Simulation summary

We ran hybrid DFT (HSE06) on cubic Sr₇LaFe₈O₂₄ [Pm3̄m] and found that its magnitude of the largest Fe magnetic moment within atomic spheres is 3.59 μB.
When a neutral vacancy on the Ti sublattice (VTi) (site 3 of 3) in rhombohedral Ti₅Ga₂N₃ [R3̄m] (40-site supercell) is calculated with hybrid DFT (HSE06), the density of electronic states g(E) within roughly 0.4 eV on either side of the Fermi level is 0.311 states/eV per atom.
When orthorhombic Sc₄GeS₂ [Cmcm] is calculated with DFT (r2SCAN) (remark: metallic, and in good metals electrons carry most of the heat), the κ_e at 300 K (Wiedemann–Franz, PBEsol) is 7.2 W/mK, the B/G ratio is 1.81, the longitudinal speed of sound is 6.52 km/s, the transverse elastic wave velocity v_t is 3.67 km/s, the average elastic wave velocity v_m is 4.09 km/s, the Debye temperature (Θ_D) is 453 K and the minimum lattice thermal conductivity κ_min is 1.1 W/mK.
When a H interstitial (Hᵢ) in monoclinic Li₃NbO₄ [P2/c] is calculated with hybrid DFT (HSE06) (remark: further charges may be stable), the trap level E_t − E_v (1+/1-) is 4.64 eV and the trap depth E_c − E_t (1+/1-) is 0.83 eV.